## C13H12AgN3S2 (P-1)
r2SCAN+rVV10 results
elastic constant (C24): 0.8 GPa
elastic constant (C25): -2.7 GPa
elastic constant (C26): -0.3 GPa
elastic constant (C34): -0.2 GPa
elastic constant (C35): 3.3 GPa
elastic constant (C36): 0.4 GPa

## GaAg3Y (Pmmn)
DFT (r2SCAN) results
reflectance (450 nm): 55 %
reflectance (550 nm): 50 %
reflectance (633 nm): 49 %
reflectance (650 nm): 51 %

## MoTe2 (P-6m2), F on Te's site, site 2h at 1/3 2/3 0.08, in the growth that favours it most
r2SCAN+rVV10 with HSE06 band edges results
formation energy with Fermi level at valence band top (charge +1): 1.19 eV
formation energy with Fermi level at valence band top (charge 0): 1.91 eV
formation energy with Fermi level at valence band top (charge -1): 3.22 eV

## Pt4PdSr2Sb3 (P-4m2)
DFT (r2SCAN) results
mean Bader charge (Sr): 1.46 e
mean Bader charge (Pd): -0.24 e
mean Bader charge (Pt): -0.95 e
mean Bader charge (Sb): 0.38 e